Computed values

Task: estimate the MACE-MPA-0 (machine-learned potential) result for ZnAg₂SiS₄ (Pc).
Answer: volume of the unit cell 343.6 Å³ and number of formula units Z 2

Q: What does r2SCAN meta-GGA give for Ba2PtNpO6 (C2/m)?
A: The volume of the unit cell is 325.8 Å³ and the number of formula units Z is 2.

Q: What does rev-vdW-DF2 give for B3 beryllium selenide?
A: The volume of the unit cell (8 atoms) is 137.7 Å³.

Task: estimate the r2SCAN+SOC result for Zn₄S₃Te (R3m).
Answer: volume of the unit cell (hexagonal axes) 520.3 Å³ and number of formula units Z 3

Task: estimate the DFT (PBEsol) result for Al₂In₂Sc₃N₇ (R-3m).
Answer: volume of the unit cell (hexagonal axes) 450.8 Å³ and number of atoms in the cell 42

Q: What does r2SCAN meta-GGA give for Hg₂Ge₂P₃Bi (C2)?
A: The volume of the unit cell is 401.4 Å³ and the number of formula units Z is 2.

Task: estimate the r2SCAN meta-GGA result for Hf2ZnN (Cmcm).
Answer: volume of the unit cell (16 atoms) 239.4 Å³

Q: What does GFN1-xTB (tight binding) give for B₂PN (P-4m2)?
A: The volume of the unit cell (4 atoms) is 35.47 Å³.

Q: What does r2SCAN meta-GGA give for Cr₂W (Fd-3m)?
A: The volume of the unit cell is 308.1 Å³ and the number of formula units Z is 8.

Task: estimate the DFT (PBEsol) result for PdCoRuSi₆ (I4mm).
Answer: volume of the unit cell (Z = 2) 258.6 Å³ and volume per atom 14.36 Å³

Q: What does DFT (PBE) give for GaCuAsBr (I2₁2₁2₁)?
A: The volume of the unit cell (Z = 4) is 393.5 Å³.

Q: What does r2SCAN meta-GGA give for Sc₄B₃C (R-3m)?
A: The volume of the unit cell (hexagonal axes, Z = 6) is 661.9 Å³.